Simulation summary

| Compound | Space group | Case | Functional | Remark | Result |
|---|---|---|---|---|---|
| monoclinic C9H11NO5 | No. 4 | - | r²SCAN+rVV10 | - | bulk modulus 15 GPa |
| BaSrMgAs2 | Cmc21 | at 2 GPa | DFT (r2SCAN) | - | longest distance from Sr to its first shell of neighbours 3.318 Å; change in volume -4.591 % |
| hexagonal tungsten sulfoselenide (WSeS) | No. 187 | selenium-site nitrogen (N(Se)), in the growth limit that most favours this defect | r²SCAN+rVV10 with HSE06 band edges | - | formation energy with Fermi level in mid gap 1.17 eV |
| monoclinic CH5ClNO3PZn | No. 14 | - | r²SCAN+rVV10 | - | rms displacement at 298 K (Cl, a) 0.167 Å; rms displacement at 298 K (Cl, b) 0.142 Å; rms displacement at 298 K (Cl, c) 0.131 Å |
| monoclinic Sr5BaO6 | No. 12 | - | DFT (r2SCAN) | - | electron density of states mass 1.0 m_e; effective density of conduction states at 300 K 2.7e+19 per cm³; distance to the next conduction band 0.84 eV; hole mass 1.3 m_e; hole density of states mass 5.9 m_e; effective density of valence states at 300 K 3.6e+20 per cm³ |
| cubic ordered Mg0.75Cd0.25Te | No. 215 | tellurium vacancy (V(Te)) | r²SCAN+rVV10 with HSE06 band edges | - | zero phonon line (hole capture at charge +1) 1.63 eV; relaxation energy (hole capture at charge +1) 1.01 eV; mean phonon energy (hole capture at charge +1) 13 meV; lower bound on the Huang Rhys factor (hole capture at charge +1) 78.1; classical barrier to nonradiative capture (hole capture at charge +1) 0.09 eV; emission peak if radiative (hole capture at charge +1) 0.62 eV |
| monoclinic ordered InSe0.25S0.75 | No. 6 | - | HSE06+D3(BJ) | - | bulk modulus 35 GPa |
| tetragonal ordered LiMg0.5Zn0.5Bi | No. 115 | - | DFT (LDA) | - | energy of formation -0.3 eV/atom |
| Ba2Au3In4Bi | P-4m2 | - | DFT (r2SCAN) | - | reflectance (450 nm) 54 %; reflectance (550 nm) 56 %; reflectance (633 nm) 58 %; reflectance (650 nm) 58 % |
| HfTiNi4 | F-43m | - | DFT (r2SCAN) | - | shear modulus 82.3 GPa; Young's modulus 217 GPa; Poisson ratio 0.32; density 9.93 g/cm³; hydrostatic bulk modulus 197 GPa |
| cubic Ni2Mn3Si | No. 227 | - | DFT (r2SCAN) | - | volume 13 Å³/atom |
| orthorhombic RhMg2Sc | No. 63 | - | DFT (r2SCAN) | - | nearest neighbours (Sc–Rh) 2.65 Å; nearest neighbours (Mg–Rh) 2.71 Å |
| Ti4CrN5 | R-3m | neutral Ti vacancy (site 1 of 2), 40-atom cell | PBEsol+DMFT | - | largest lasting moment of a d shell in the paramagnet 2.016 μB; largest instantaneous moment of a d shell 2.499 μB |
| FePd3Au2 | Cmmm | - | DFT (r2SCAN) | - | bulk modulus 168 GPa |
| rhombohedral SnMnAgTlBr6 | No. 146 | - | DFT (LDA) | - | volume 28 Å³/atom |
| In3Ga4P3Sb4 | R3m | - | PET-MAD-S 1.6 (machine-learned potential) | - | lowest optical phonon at the zone centre (negative if imaginary) 25.99 cm⁻¹ |
| tetragonal Ni2LaGe2 | No. 129 | - | DFT (r2SCAN) | - | unscreened plasma energy of free electrons 4.35 eV; least unscreened plasma energy over polarisations 3.25 eV; lowest plasmon 15.28 eV; sunlight absorbed by an opaque piece 44 %; daylight through a 10 nm film 35 %; width of hyperbolic range 0.00 eV |
| tetragonal AlGaFe | No. 107 | - | DFT (r2SCAN) | - | energy of formation -0.1 eV/atom |
| Mn3Sn3Te2O16 | Cm | - | hybrid DFT (HSE06) | - | sizes of the largest moments within atomic spheres (Mn) 4.17 μB |
| monoclinic Zn2UP2O10 | No. 12 | - | DFT (r2SCAN) | - | energy of formation -2.5 eV/atom |
| rhombohedral PtMgF6 | No. 148 | - | DFT (r2SCAN) | - | electron Frohlich coupling 5.57; hole Frohlich coupling 5.55; mean longitudinal polar phonon 64 meV |
| cubic Ga4Ru4Ba3 | No. 217 | - | r²SCAN+SOC | - | energy of formation -0.3 eV/atom |
| monoclinic MnCa2SbO6 | No. 11 | manganese-site zinc (Zn(Mn)), sublattice concentration 1/4 | hybrid DFT (HSE06) | not the ground state; doubtful: the cell isn't fully relaxed | substitution energy 2.7 eV |
| monoclinic PtCo3Te8 | No. 12 | - | r²SCAN+rVV10 | - | net moment 0.0 μB/atom |